compound & method & remark & interface separation energy [J/m2] \\
\hline
Fm-3m Cu(111) on Fm-3m GeTe(100) & r2SCAN+rVV10 & this method failed a lab check: work of separation & 1.59 \\